Simulation summary

r2SCAN gives K$_3$Cu$_8$Se$_6$ (C2/m) a worst-axis ρ$_{0λ}$ of 393 ×10⁻¹⁶ Ω m².
r2SCAN gives Tl$_2$CaO$_4$ (Cmcm) a principal component of the electric field gradient at the thallium site of -26.3 ×10²¹ V/m², a Tl-site field-gradient asymmetry parameter of 0.05, a principal component of the electric field gradient at the calcium site of 3.12 ×10²¹ V/m², a Ca-site field-gradient asymmetry parameter of 0.82, a size of the Ca NMR quadrupolar coupling C$_Q$ of 3.08 MHz and a highest nuclear quadrupole resonance frequency of calcium of 0.612 MHz.
r²SCAN+U gives Mg$_5$CoO$_6$ (C2/m) a ∂E$_g$/∂p of -7.0 meV/GPa, a calculated V(dE_g/dV) of 1.20 eV, a calculated hydrostatic deformation potential of the lowest direct gap (dE/d ln V) of 1.16 eV, a d ln μ/d ln V of the magnetic moment μ of 0.00 and a bulk modulus B of 171 GPa.
PET-OMat-S (machine-learned potential) gives Mn$_2$TiS$_4$ (Cm) (+1.6% biaxial strain in the (001) plane) an average volume per atom of 16.1 Å3/atom.
r2SCAN gives Y$_3$Rh$_5$Si$_2$ (P4/mbm) a Rh–Si nearest-neighbor distance of 2.39 Å, an Y–Si nearest-neighbor distance of 2.87 Å and an Y–Rh nearest-neighbor distance of 2.93 Å.
r²SCAN+rVV10 predicts that Fm-3m Al(111) on P63/mmc Hf3Al3C5(0001) has an ideal work of separation of 2.33 J/m^2, a shortest interfacial contact distance of 2.69 Å and a contact potential difference Φ(Al) − Φ(Hf$_3$Al$_3$C$_5$) of 0.916 eV.
r²SCAN+rVV10 gives RbGdMnTe$_3$ (Cmcm) an E$_{hull}$ of 0.0 meV atom⁻¹, a cohesive energy of the solid of 3.98 eV atom⁻¹, a D$_{calc}$ of 5.43 g/cm³ and an E$_{form}$ (SOC) of -1.286 eV atom⁻¹.
r2SCAN gives Gd$_2$Tl (P6$_3$/mmc) a bare plasma frequency ω$_{pl}$ of 1.99 eV, a root-mean-square Fermi velocity of 2.28 ×10⁵ m/s, a resistivity–mean free path product (ρλ) of 32.1 ×10⁻¹⁶ Ω m², a lowest plasma frequency ω$_p$ of 1.86 eV, a maximum plasma frequency of 2.22 eV and a product of resistivity and electron mean free path along the most favourable axis of 27.8 ×10⁻¹⁶ Ω m².
r2SCAN predicts that Mg$_3$RhPd$_2$In$_3$ (P$\bar{6}$2m) has an enthalpy of formation of -0.50 eV atom⁻¹.
MACE-MPA-0+D3(BJ) (machine-learned potential) gives InGaO$_3$ (Cmc2$_1$) (+1.5% uniaxial strain along [100]) a lowest zone-center optical phonon frequency (negative if imaginary) of 71.62 cm⁻¹.
r2SCAN gives CaAcPH$_2$ (Cmcm) a calculated VBM–CBM gap of 0.99 eV.
PBEsol predicts that CaY$_2$F$_8$ (C2/m) has a calculated VBM–CBM gap of 7.12 eV.
r²SCAN+U+rVV10 gives vacancy-ordered double perovskite Cs$_2$CrI$_6$ an average Bader charge of Cs of 0.82 e, an average Bader charge of Cr of 1.26 e and an average Bader charge of I of -0.48 e.
r²SCAN + SOC gives holes in Zn3BeS4 (R3m) a S (900 K, doping 1e+18 cm⁻³) of 698 uV/K, a S (900 K, doping 1e+19 cm⁻³) of 500 uV/K, a S (900 K, doping 1e+20 cm⁻³) of 306 uV/K and a S (900 K, doping 1e+21 cm⁻³) of 140 uV/K.
r²SCAN+U predicts that the neutral V$_{O}$ defect in Co$_2$B$_2$O$_5$ (P$\bar{1}$) (site 2i at 0.06 0.86 0.3, O-rich) has a ΔM$_{net}$ of 0.0 μ_B.
r²SCAN+rVV10 gives Sr$_2$CeHgS$_5$ (Cmc2$_1$) an enthalpy of formation of -1.82 eV atom⁻¹.
r2SCAN gives Y6C2S (C2/m) a bulk modulus B$_0$ of 64 GPa.
PBEsol gives Ca2ZnO3 (Immm) a Θ$_D$ (elastic) of 435.0 K.
HSE06 predicts that Na2TaBiSe6 (R-3) has a calculated VBM–CBM gap of 0.00 eV.
SOGGA predicts that LiY2RuO6 (P21/c) (remark: not the ground state) has a net magnetization of 0.30 μ_B/atom.
r²SCAN+rVV10 gives NaSrHgBi (F$\bar{4}$3m) a D$_{calc}$ of 7.20 g/cm³, an energy relative to competing phases of -5 meV atom⁻¹ and a cohesive energy of the solid of 2.30 eV atom⁻¹.
r2SCAN predicts that ZrTi$_2$Pd$_4$P$_4$ (Pm) has a real part of the dielectric function at 633 nm of 4.6 and an ε″(633 nm) of 22.
r²SCAN + SOC gives conduction electrons in BiInS$_3$ (P2$_1$/m) (remark: The undoped crystal's own electrons and holes change the coefficient by 10 μV/K or more up to 10¹⁸ per cm³ at 900 K, and the second set's often at heavier doping and lower temperature too. Those values hang on the gap, and on giving electrons and holes the same relaxation time. r2SCAN usually makes a gap too narrow. HSE06 gives these bands a gap of 1.39 eV) a S (300 K, doping 1e+18 cm⁻³) of -406 uV/K, a S (300 K, doping 1e+19 cm⁻³) of -217 uV/K, a S (300 K, doping 1e+20 cm⁻³) of -81 uV/K and a S (300 K, doping 1e+21 cm⁻³) of -18 uV/K.
r²SCAN+rVV10 predicts that TlLa$_2$Cl$_7$ (C2/m) has an average volume per atom of 33.5 Å3/atom.